First-principles data

GaAuV (P4/nmm, no. 129) by DFT-r2SCAN -> L* value 78, CIELAB a* (+ red, − green) 0.00, CIELAB b* (+ yellow, − blue) -2, CIELAB chroma C* 2
alpha-PbO2 (Pbcn) by DFT-r2SCAN -> L* value 53, CIELAB a* (+ red, − green) 0.00, CIELAB b* (+ yellow, − blue) 0.00, CIELAB chroma C* 0.00
LaPdGa2 (Cmmm) by DFT-r2SCAN -> L* value 77, CIELAB a* (+ red, − green) 3, CIELAB b* (+ yellow, − blue) 8, CIELAB chroma C* 9
Ni2Zr2Hf3 (C2/m, no. 12) by DFT-r2SCAN -> L* value 79, CIELAB a* (+ red, − green) 2, CIELAB b* (+ yellow, − blue) 1, CIELAB chroma C* 2